Computed values

Crystal, Method, Remark, Result
Fm-3m VH2(111) on P63mc AlN(10-10), r2SCAN+rVV10 with HSE06 band edges, this method failed a lab check: a barrier's change between two metals on one substrate, electron Schottky barrier 2.77 eV; hole Schottky barrier 2.88 eV
platinum(100)–monolayer germanium selenide interface, r2SCAN+rVV10 with HSE06 band edges, "the sheet didn't stay whole; this method failed a lab check: a barrier's change between two contacts, against spectra", electron Schottky barrier 0.822 eV; hole Schottky barrier 1.05 eV
La₂Pd₂O₅(100) covered by titanium ditelluride (0001), r2SCAN+rVV10 with HSE06 band edges, this method failed a lab check: a barrier's change between two metals on one substrate, electron Schottky barrier 0.809 eV; hole Schottky barrier 2.05 eV
BaCu₄S₃(021) covered by tantalum(110), r2SCAN+rVV10 with HSE06 band edges, this method failed a lab check: a barrier's change between two metals on one substrate, electron Schottky barrier -0.15 eV; hole Schottky barrier 1.02 eV
HfRh on β-Ga2O3(001), r2SCAN with HSE06 band edges, this method failed its lab check, electron Schottky barrier -0.08 eV; hole Schottky barrier 4.26 eV
TaNi2 on GaN(0001), r2SCAN with HSE06 band edges, this method failed its lab check, electron Schottky barrier 0.89 eV; hole Schottky barrier 2.27 eV
CaZnF₄(001) covered by SrMg(100), r2SCAN+rVV10 with HSE06 band edges, this method failed a lab check: a barrier's change between two metals on one substrate, electron Schottky barrier 0.47 eV; hole Schottky barrier 7.35 eV
gallium nitride covered by a-Al₀.₈La₀.₂O₁.₀₉N₀.₂₇, r2SCAN with hybrid band edges, a learned potential made the glass; this method failed a lab check: barrier for electrons, conduction band offset ΔEc (positive if lower in GaN) 2.019 eV
trigonal lanthanum oxide (0001) covered by Mo₃Ga(111), r2SCAN+rVV10 with HSE06 band edges, this method failed a lab check: a barrier's change between two metals on one substrate, electron Schottky barrier 1.43 eV; hole Schottky barrier 3.85 eV
P63/mmc Tl(0001) on P63/mmc MoTe2(0001), r2SCAN+rVV10 with HSE06 band edges, this method failed a lab check: a barrier's change between two metals on one substrate, electron Schottky barrier 0.235 eV; hole Schottky barrier 0.973 eV
amorphous Al0.6Hf0.4O1.7 on GaN, r2SCAN with hybrid band edges, a learned potential made the glass; this method failed a lab check: barrier for electrons, conduction band offset ΔEc (positive if lower in GaN) 2.36 eV
"GdSi2 on Si(001), with segregated Ga", r2SCAN with HSE06 band edges, this method failed its lab check; 4f levels left out, electron Schottky barrier 0.54 eV; hole Schottky barrier 0.58 eV
magnesium oxide (100) covered by dicobalt silicide (001), r2SCAN+rVV10 with HSE06 band edges, this method failed a lab check: a barrier's change between two metals on one substrate, electron Schottky barrier 3.68 eV; hole Schottky barrier 3.02 eV
interface of Pt(110) on β-Ga2O3(100), r²SCAN, an idealized interface; this method failed its lab check on Si and Ge, Schottky barrier height for electrons 0.70 eV; hole barrier height 2.32 eV
LaRh₃/gallium nitride (0001), r2SCAN with HSE06 band edges, this method failed its lab check, electron Schottky barrier 0.76 eV; hole Schottky barrier 2.40 eV
"iridium monosilicide/silicon(001), with interfacial Zr", r2SCAN with HSE06 band edges, this method failed its lab check, electron Schottky barrier 0.53 eV; hole Schottky barrier 0.59 eV
Rh2Sn on O-terminated diamond(111), r2SCAN with HSE06 band edges, this method failed its lab check, electron Schottky barrier 4.10 eV; hole Schottky barrier 1.19 eV
cubic zinc sulfide (110) covered by calcium(110), r2SCAN+rVV10 with HSE06 band edges, this method failed a lab check: a barrier's change between two metals on one substrate, electron Schottky barrier 1.07 eV; hole Schottky barrier 2.33 eV
HfRu/gallium nitride (0001), r2SCAN with HSE06 band edges, this method failed its lab check, electron Schottky barrier 0.69 eV; hole Schottky barrier 2.47 eV
YRh/O-terminated diamond(001), r2SCAN with HSE06 band edges, this method failed its lab check, electron Schottky barrier 4.79 eV; hole Schottky barrier 0.51 eV
AgYTe₂(001) covered by molybdenum phosphide (101̄0), r2SCAN+rVV10 with HSE06 band edges, this method failed a lab check: a barrier's change between two metals on one substrate, electron Schottky barrier 0.89 eV; hole Schottky barrier 0.55 eV
Pm-3m ScAl3(110) on Cmcm NaAlF4(010), r2SCAN+rVV10 with HSE06 band edges, this method failed a lab check: a barrier's change between two metals on one substrate, electron Schottky barrier 1.75 eV; hole Schottky barrier 7.55 eV
Zr5Ge3 on Ge(110), r2SCAN with HSE06 band edges, -, electron Schottky barrier 0.554 eV; hole Schottky barrier 0.0989 eV
strontium nitride bromide (101̄4) covered by tungsten ditelluride (001), r2SCAN+rVV10 with HSE06 band edges, this method failed a lab check: a barrier's change between two metals on one substrate, electron Schottky barrier 2.30 eV; hole Schottky barrier 0.576 eV